Calculated properties

1. anatase hafnium(IV) oxide: MACE-MPA-0+D3(BJ) (machine-learned potential) unit-cell volume (12 atoms) 168.6 Å³